Calculated properties

[derived from DFT (r²SCAN)] AcGaO3 (R-3c): band gap of the r2SCAN starting point for G0W0 = 3.85 eV